Computed values

According to PET-OMAD-S (machine-learned potential), P substituting for Te in RhGeTe [Pbca] (1 in 8) has a substitutional energy of 0.60 eV. According to r2SCAN+rVV10, the point defect Ga_Ti in C15 TiCr2 (substituted fraction x = 1/8) has a substitutional energy of 0.59 eV.